First-principles data

crystal & symmetry & system & functional & remark & result & expt. \\
\hline
amorphous Ga26S74 & - & - & r²SCAN+rVV10 & a learned potential made the glass & vibrational entropy (300 K) 3.73 k_B per atom; E_ZPE 41.8 meV atom⁻¹ & - \\
EuMgZnN2 & P3m1, trigonal & - & DFT (r2SCAN) & - & energy above the hull (EAH) 75 meV atom⁻¹; atomisation energy per atom 3.71 eV/atom; electronic DOS g(E_F) 0.24 per eV per atom; unrenormalized Sommerfeld coefficient γ_0 2.80 mJ/(mol K²); density 6.67 g/cm3 & - \\
a-As44Se36Si20 & - & - & r²SCAN+rVV10 & a learned potential made the glass & vibrational entropy (300 K) 4.29 k_B per atom; E_ZPE 35.1 meV atom⁻¹ & - \\
Ta2MoVS8 & Pmm2, orthorhombic & - & PBEsol+DMFT & - & Sommerfeld parameter γ 30.82 mJ/(mol K²) & - \\
CrMo3 & Fm-3m, cubic & under 5 GPa & PBEsol+DMFT & - & Sommerfeld parameter γ 7.928 mJ/(mol K²) & - \\
Zr5Sb3As & P6_3/mcm, hexagonal & - & DFT (r2SCAN) & - & energy above the hull (EAH) 23 meV atom⁻¹; atomisation energy per atom 5.27 eV/atom; electronic DOS g(E_F) 0.64 per eV per atom; unrenormalized Sommerfeld coefficient γ_0 13.59 mJ/(mol K²); density 7.76 g/cm3; E_form (SOC) -0.941 eV/atom & - \\
Ca3PdSn5 & P-62m & - & DFT (r2SCAN) & - & energy above the hull (EAH) 25 meV atom⁻¹; atomisation energy per atom 3.59 eV/atom; electronic DOS g(E_F) 0.37 per eV per atom; unrenormalized Sommerfeld coefficient γ_0 7.83 mJ/(mol K²); density 5.80 g/cm3; E_form (SOC) -0.628 eV/atom & - \\
NaAuGe2Cl6 & Pa-3, cubic & - & a learned potential, harmonic, on a structure that the potential relaxed and DFT didn't & - & first phononic band gap edge ratio from a machine-learned interatomic potential (upper/lower, 1 when there is no gap) 1.07; MLIP zero-point energy E_ZPE 30.8 meV atom⁻¹; vibrational entropy at 298 K from a machine-learning potential 391 J/(mol K) & - \\
Ti2SnS & R3m, rhombohedral & - & DFT (r2SCAN) & - & energy above the hull (EAH) 109 meV atom⁻¹; atomisation energy per atom 4.80 eV/atom; electronic DOS g(E_F) 0.58 per eV per atom; unrenormalized Sommerfeld coefficient γ_0 5.48 mJ/(mol K²); density 5.80 g/cm3; E_form (SOC) -0.907 eV/atom & - \\
Sc3AsP & Pmmn, orthorhombic & - & DFT (r2SCAN) & - & energy above the hull (EAH) 62 meV atom⁻¹; atomisation energy per atom 4.98 eV/atom; electronic DOS g(E_F) 0.54 per eV per atom; unrenormalized Sommerfeld coefficient γ_0 6.30 mJ/(mol K²); density 4.00 g/cm3 & - \\
SiN2 & Pa-3, cubic & - & DFT (r2SCAN) & - & S_vib(50 K) 0.0 J/(mol K); S_vib(100 K) 0.9 J/(mol K); S_vib(200 K) 6.9 J/(mol K); S_vib(298 K) 17.4 J/(mol K); S_vib(600 K) 51.6 J/(mol K); S_vib(1000 K) 84.9 J/(mol K) & - \\
Fe2NiZn & P4mm, tetragonal & - & DFT (r2SCAN) & - & energy above the hull (EAH) 76 meV atom⁻¹; atomisation energy per atom 3.92 eV/atom; electronic DOS g(E_F) 0.56 per eV per atom; unrenormalized Sommerfeld coefficient γ_0 5.28 mJ/(mol K²); density 8.25 g/cm3 & - \\
ordered W0.5Mo0.5Ni & Pm, monoclinic & - & PBEsol+DMFT & - & Sommerfeld parameter γ 4.942 mJ/(mol K²) & - \\
Hf5N4 & R-3m, rhombohedral & - & DFT (r2SCAN) & - & energy above the hull (EAH) 65 meV atom⁻¹; atomisation energy per atom 7.34 eV/atom; electronic DOS g(E_F) 0.46 per eV per atom; unrenormalized Sommerfeld coefficient γ_0 9.81 mJ/(mol K²); density 13.61 g/cm3; E_form (SOC) -1.677 eV/atom & - \\
Ba3Rh & Immm, orthorhombic & - & PBEsol+DMFT at 600 K with a fixed double counting & - & magnetic-ion character at the poorer band edge in DMFT, set to 0 if gapless or if a wide band determines the gap 0.00 %; electronic heat capacity coefficient by DMFT 6.72 mJ/(mol K²) & - \\
TiRuIrPt & Pmmm, orthorhombic & - & PBEsol+DMFT & - & Sommerfeld parameter γ 9.324 mJ/(mol K²) & - \\
CoAu8 & I4/mmm, tetragonal & - & DFT (r2SCAN) & - & energy above the hull (EAH) 52 meV atom⁻¹; atomisation energy per atom 3.52 eV/atom; electronic DOS g(E_F) 0.29 per eV per atom; unrenormalized Sommerfeld coefficient γ_0 6.21 mJ/(mol K²); density 17.72 g/cm3; E_form (SOC) 0.046 eV/atom & - \\
a-Mo15N23Ni62 & - & - & DFT (r2SCAN) & a learned potential made the glass & electronic DOS g(E_F) 0.87 per eV per atom; bare Sommerfeld coefficient 2.4 ×10⁻⁴ k_B/K per atom & - \\
TaNi2Al3 & P4/mmm, tetragonal & - & PBEsol+DMFT & - & Sommerfeld parameter γ 5.220 mJ/(mol K²) & - \\
Ca2MgSb2 & Cmc21 & - & r²SCAN+rVV10 & - & isochoric molar heat capacity at 50 K 45.0 J/(mol K); isochoric molar heat capacity at 100 K 86.5 J/(mol K); isochoric molar heat capacity at 200 K 112.0 J/(mol K); isochoric molar heat capacity at 298 K 118.5 J/(mol K); isochoric molar heat capacity at 600 K 123.0 J/(mol K); isochoric molar heat capacity at 1000 K 124.0 J/(mol K) & - \\
Sr5Sn4 & C2/m, monoclinic & - & DFT (r2SCAN) & - & energy above the hull (EAH) 24 meV atom⁻¹; atomisation energy per atom 3.20 eV/atom; electronic DOS g(E_F) 0.27 per eV per atom; unrenormalized Sommerfeld coefficient γ_0 5.76 mJ/(mol K²); density 4.68 g/cm3; E_form (SOC) -0.758 eV/atom & - \\
CaCo2P2 & I4/mmm, tetragonal & - & DFT (r2SCAN) & - & isochoric molar heat capacity at 50 K 13.5 J/(mol K); isochoric molar heat capacity at 100 K 51.0 J/(mol K); isochoric molar heat capacity at 200 K 94.5 J/(mol K); isochoric molar heat capacity at 298 K 109.5 J/(mol K); isochoric molar heat capacity at 600 K 120.5 J/(mol K); isochoric molar heat capacity at 1000 K 123.0 J/(mol K) & - \\
FeCO3 & C2/c, monoclinic & - & r²SCAN+U & - & isochoric molar heat capacity at 50 K 10.0 J/(mol K); isochoric molar heat capacity at 100 K 34.0 J/(mol K); isochoric molar heat capacity at 200 K 62.5 J/(mol K); isochoric molar heat capacity at 298 K 78.0 J/(mol K); isochoric molar heat capacity at 600 K 103.0 J/(mol K); isochoric molar heat capacity at 1000 K 115.0 J/(mol K) & FeCO3 (siderite, R-3c): heat capacity = 82.44 J/(mol K) (298.15 K) \\
TiVPd10 & C2/m, monoclinic & - & PBEsol+DMFT & - & Sommerfeld parameter γ 36.92 mJ/(mol K²) & - \\
TiMoZn6 & P4/mmm, tetragonal & - & DFT (r2SCAN) & - & energy above the hull (EAH) 0.0 meV atom⁻¹; atomisation energy per atom 2.56 eV/atom; electronic DOS g(E_F) 0.36 per eV per atom; unrenormalized Sommerfeld coefficient γ_0 6.80 mJ/(mol K²); density 7.82 g/cm3 & - \\
HfNbSe2Te2 & P-3m1, trigonal & - & PBEsol+DMFT & - & Sommerfeld parameter γ 8.838 mJ/(mol K²) & - \\
Mg7Rh & R-3m, rhombohedral & - & DFT (r2SCAN) & - & energy above the hull (EAH) 90 meV atom⁻¹; atomisation energy per atom 2.29 eV/atom; electronic DOS g(E_F) 0.37 per eV per atom; unrenormalized Sommerfeld coefficient γ_0 6.96 mJ/(mol K²); density 2.90 g/cm3 & - \\
CaNi4Cu & F-43m, cubic & - & DFT (r2SCAN) & - & energy above the hull (EAH) 120 meV atom⁻¹; atomisation energy per atom 4.07 eV/atom; electronic DOS g(E_F) 0.73 per eV per atom; unrenormalized Sommerfeld coefficient γ_0 10.32 mJ/(mol K²); density 7.09 g/cm3 & - \\
Na2CeCdO4 & P2/m, monoclinic & - & DFT (r2SCAN) & - & S_vib(50 K) 15.2 J/(mol K); S_vib(100 K) 56.8 J/(mol K); S_vib(200 K) 140.8 J/(mol K); S_vib(298 K) 206.4 J/(mol K); S_vib(600 K) 336.0 J/(mol K); S_vib(1000 K) 435.2 J/(mol K) & - \\
V3Re & Fm-3m, cubic & - & PBEsol+DMFT & - & Sommerfeld parameter γ 12.196 mJ/(mol K²) & - \\
Y5Si4 & P2_1/c, monoclinic & - & DFT (r2SCAN) & - & S_vib(50 K) 23.4 J/(mol K); S_vib(100 K) 88.2 J/(mol K); S_vib(200 K) 203.4 J/(mol K); S_vib(298 K) 283.5 J/(mol K); S_vib(600 K) 434.7 J/(mol K); S_vib(1000 K) 548.1 J/(mol K) & - \\
CoNi3Cu2In2 & Fmmm, orthorhombic & - & PBEsol+DMFT & - & Sommerfeld parameter γ 50.392 mJ/(mol K²) & - \\